compound  symmetry  functional  result
CaMgSe2  P4/mmm  r²SCAN  unit cell volume 94.25 Å³; number of atoms in the cell 4
Zr2NTe  P4/mmm  optB88-vdW  unit cell volume 79.32 Å³; number of atoms in the cell 4; volume per atom 19.83 Å³